1. cubic ZrN, spin-orbit: if heavy: r2SCAN meta-GGA electrical resistivity of a square nanowire 8 nm wide at 300 K (r2SCAN, with any SOC correction) 20.8 μΩ-cm